First-principles data

compound & theory & remark & result \\
\hline
F-43m SiGe(110)/P63/mmc LiO(11-20) & r2SCAN+rVV10 with HSE06 band edges & - & valence offset (film less substrate) 3.42 eV; conduction offset (film less substrate) 0.06 eV \\
I41/amd ScVO4(101)/P63/mmc CuAlO2(10-10) & r2SCAN+rVV10 with HSE06 band edges & - & valence offset (film less substrate) -2.50 eV; conduction offset (film less substrate) -1.86 eV \\
Cmm2 V2MoO8(010)/Pm-3m CsPbCl3(110) & r2SCAN+rVV10 with HSE06 band edges & - & valence offset (film less substrate) -2.88 eV \\
P-3m1 MgBr2(0001) on F-43m GaAs(100), fit 4 & r2SCAN+rVV10 with HSE06 band edges & - & valence offset (film less substrate) -3.25 eV; conduction offset (film less substrate) 0.900 eV \\
P63/mmc MoS2(0001)/Pna21 MgSiN2(010) & r2SCAN+rVV10 with HSE06 band edges & - & valence offset (film less substrate) 0.79 eV; conduction offset (film less substrate) -3.35 eV \\
Pnma CuSbS2(001)/P4mm PbTiO3(100) & r2SCAN+rVV10 with HSE06 band edges & - & valence offset (film less substrate) 0.38 eV; conduction offset (film less substrate) -0.84 eV \\
I-42d ZnSnAs2(110)/F-43m CdSe(110) & r2SCAN+rVV10 with HSE06 band edges & not checked against measurements & valence offset (film less substrate) 0.86 eV; conduction offset (film less substrate) 0.11 eV \\
Pn-3m SiC2N4(100)/F-43m BeS(100), lattice match 2 & r2SCAN+rVV10 with HSE06 band edges & - & valence offset (film less substrate) -0.00169 eV; conduction offset (film less substrate) 1.48 eV \\
Fm-3m K2Te(111)/P63/mmc MoSe2(0001) & r2SCAN+rVV10 with HSE06 band edges & - & valence offset (film less substrate) 0.571 eV; conduction offset (film less substrate) 1.95 eV \\
Pnma Sr2Si(100)/Pnma GdAlO3(110) & r2SCAN+rVV10 with HSE06 band edges & 4f levels left out & valence offset (film less substrate) 3.93 eV; conduction offset (film less substrate) -2.11 eV \\
Fm-3m MgS(100)/Pnma BaCu2S2(100) & r2SCAN+rVV10 with HSE06 band edges & - & valence offset (film less substrate) -1.58 eV; conduction offset (film less substrate) 0.23 eV \\
P4/nmm CaHBr(001) on Fm-3m CdO(100) & r2SCAN+rVV10 with HSE06 band edges & - & valence offset (film less substrate) -1.93 eV; conduction offset (film less substrate) 2.35 eV \\
Pm-3m CsAu(110)/I-42m Cu2CdSiTe4(001) & r2SCAN+rVV10 with HSE06 band edges & - & valence offset (film less substrate) -0.15 eV; conduction offset (film less substrate) -0.22 eV \\
F-43m InP(110)/I-42d CdSnP2(110) & r2SCAN+rVV10 with dielectric-dependent hybrid r2SCAN band edges & not checked against measurements & valence offset (film less substrate) -0.07 eV; conduction offset (film less substrate) 0.18 eV \\
P21/c Ba3P14(011)/Pmn21 Cu2MgSiSe4(010) & r2SCAN+rVV10 with HSE06 band edges & - & valence offset (film less substrate) -0.01 eV; conduction offset (film less substrate) 0.31 eV \\
Fm-3m Mg2Ge(110) on R-3c LaAlO3(10-14) & r2SCAN+rVV10 with HSE06 band edges & - & valence offset (film less substrate) 4.42 eV; conduction offset (film less substrate) -0.406 eV \\